At the vdW-DF2 level, Mg3Zn3S2Se4 (Cm, #8) shows a unit cell volume of 606.5 Å³ and a number of formula units Z of 2.

According to DFT-PBEsol, the Ta-V-Sn compound TaVSn2 (I4mm, #107) has a unit cell volume of 162.7 Å³ and a number of atoms in the cell of 8.

According to DFT-r2SCAN, LaIrPdSb2 (lanthanum iridium palladium antimonide) (P4/nmm, #129) has a unit cell volume (Z = 2) of 224.1 Å³.

At the DFT-r2SCAN level, Li7Mn4CoO12 (lithium manganese cobalt oxide) (C2, #5) (remark: not the ground state) shows a unit cell volume of 404.9 Å³ and a number of atoms in the cell of 48.

At the SevenNet-0 (machine-learned potential) level, Cu5InF8 (copper indium fluoride) (I-4, #82) shows a unit cell volume of 387.7 Å³ and a number of formula units Z of 2.

At the DFT (LDA) level, V4CrMn (P4/mmm) shows a unit cell volume of 70.65 Å³ and a number of atoms in the cell of 6.

At the DFT-PBEsol level, CrWN2 (chromium tungsten nitride) (P-6m2, #187) shows a unit cell volume of 36.46 Å³ and a number of atoms in the cell of 4.

According to r2SCAN+D3(BJ), Sc2C (scandium carbide) (P-3m1, #164) has a unit cell volume (3 atoms) of 53.15 Å³ and a volume per atom of 17.72 Å³.

At the PET-OMAD-S (machine-learned potential) level, YRh2B2 (yttrium rhodium boride) (Fddd, #70) shows a unit cell volume (40 atoms) of 558.2 Å³.

According to DFT-PBE, B13Ge2 (R-3m, #166) has a unit cell volume (hexagonal axes) of 420.8 Å³ and a number of formula units Z of 3.

At the r2SCAN+rVV10 level, TeI2 (C2/m) shows a unit cell volume of 235.4 Å³ and a number of formula units Z of 2.

At the rev-vdW-DF2 level, Sn2ZnSe3 (tin zinc selenide) (I4/mmm, #139) shows a unit cell volume (Z = 2) of 302.4 Å³ and a volume per atom of 25.20 Å³.